Crystal  Space group  Theory  dω_max/dP [cm-1/GPa]  Mode Grüneisen parameter γ of the highest optical phonon  Minimum Grüneisen coefficient of vibrational modes with wavenumbers of at least 50 cm-1  Volumetric elastic modulus [GPa]
W3Ta5  P4/mmm  r2SCAN  1.5  1.83  1.45  238
cubic Rb2Se  -  r2SCAN+rVV10  12.4  1.90  1.4  16
SrIr2O6  P-31m  r2SCAN  5.0  0.70  -0.35  94
Au4V  I4/m  r2SCAN  2.9  2.27  2.27  146
Zn2AgBO4  I-42m  r2SCAN  6.3  1.16  -1.6  158
Ru3LaB2  P6/mmm  r2SCAN  5.5  2.10  -0.5  221
Ca3SbAs  Pmmn  r2SCAN+rVV10  6.1  0.99  0.5  42
ZrSe3  P21/m  r2SCAN+rVV10  -1.3  -0.14  -0.15  34
D1a Ni4Mo  -  r2SCAN  2.5  2.42  1.54  248
Ga2MnBa4S6F4  Cmce  r2SCAN  5.9  0.78  0.5  53
ZrRu3C  Pm-3m  r2SCAN  5.1  2.77  1.6  276
CoPt8  I4/mmm  r2SCAN  1.9  2.58  2.3  259